First-principles data

According to DFT (r2SCAN), MgCdSe2 (R3m) has a minimum optical phonon frequency ω_min at the Γ point (imaginary modes negative) of 45.10 1/cm, an isotropic average of the lattice thermal conductivity tensor at room temperature of 8.064 W/(m K), a lattice thermal conductivity perpendicular to the c axis at room temperature of 8.691 W/(m K) and a κ_l,avg (300 K, no isotope scattering) of 8.369 W/(m K).
According to optPBE-vdW, MgCu2-type LaCo₂ (remark: doubtful) has a minimum optical phonon frequency ω_min at the Γ point (imaginary modes negative) of 84.33 1/cm.